Within r2SCAN, OP2Yb4 (I4/mmm) is found to have a cell volume of 285.8 Å³ and a number of formula units Z of 2.
Mg3Pd3Zn2 (R3m) was studied in r2SCAN+rVV10, where its unit-cell volume (hexagonal axes, Z = 3) equals 365.3 Å³ and its volume per atom equals 15.22 Å³.
TaB (Cmcm) was studied in r2SCAN, where its unit-cell volume equals 89.76 Å³ and its number of atoms in the cell equals 8.
Sc3Ge6SbTe12 (P-1) was studied in r2SCAN+rVV10, where its unit-cell volume (22 atoms) equals 639.5 Å³ and its volume per atom equals 29.07 Å³.
Within WC, cubic perovskite SrNbO3 (Pm-3m) is found to have a cell volume (5 atoms) of 65.43 Å³.
Within HSE06, LiNa3O6Ti2 (P3_112) is found to have a cell volume (36 atoms) of 372.2 Å³.
SrMgIrGa (R3m) was studied in LDA, where its volume of the unit cell (hexagonal axes, 12 atoms) equals 264.7 Å³.
Within r2SCAN+rVV10, stannite-type Cu2GeTe4Zn is found to have a conventional cell volume of 428.2 Å³, a number of formula units Z of 2 and a volume per atom of 26.76 Å³.
Mg5Pd (P-62m) was studied in r2SCAN+D3(BJ)-ATM, where its unit cell volume (Z = 1) equals 114.6 Å³.
AlAsC2W4 (P-6m2) was studied in MACE-MPA-0 (machine-learned potential), where its volume of the conventional unit cell equals 105.1 Å³ and its number of atoms in the cell equals 8.
Within PET-OMat-S (machine-learned potential), GaSnZn4 (Pmmm) is found to have a volume of the unit cell of 109.0 Å³, a number of atoms in the cell of 6 and a volume per atom of 18.16 Å³.
AuZn (I4_1/amd) was studied in PET-OMAD-S (machine-learned potential), where its volume of the conventional unit cell equals 122.2 Å³, its number of formula units Z equals 4 and its volume per atom equals 15.28 Å³.
GeKO2Te2Ti4 (P4/mmm) was studied in r2SCAN, where its volume of the unit cell equals 196.8 Å³ and its number of atoms in the cell equals 10.
Within r2SCAN, Ba4Ir9Rh14Tb8 (P2/m) is found to have a volume of the conventional unit cell of 669.2 Å³ and a number of formula units Z of 1.
Within PBE, AlCMnV (P-6m2) is found to have a volume of the conventional unit cell of 92.20 Å³ and a number of formula units Z of 2.
GeSi2N4 (Pm) was studied in PET-OMat-S (machine-learned potential), where its unit cell volume equals 158.0 Å³ and its number of formula units Z equals 2.